Formula & Space group & System & Theory & Maximum distance from Zr to its first-shell neighbors [Å] & Mean strain normal to the load axis [%] \\
\hline
ZrHfS$_3$ & No. 12 & +0.8% uniaxial strain along [100] & DFT (r2SCAN) & 2.621 & -0.192 \\